DFT-PBEsol run on V2Hf2C3 in R3m finished: cell volume V (hexagonal axes, 21 atoms) = 245.3 Å³
PET-OMat-S (machine-learned potential) run on Hg4Zn4Se7Te in P3m1, trigonal finished: volume of the conventional unit cell = 444.6 Å³, number of formula units Z = 1
MACE-MPA-0 (machine-learned potential) run on Ba2Mo2NO5 in P4/mmm, tetragonal finished: cell volume (10 atoms) = 142.1 Å³, volume per atom = 14.21 Å³
SevenNet-0 (machine-learned potential) run on InGaAlP3 in P3m1, trigonal finished: conventional cell volume = 135.6 Å³, number of atoms in the cell = 6, volume per atom = 22.61 Å³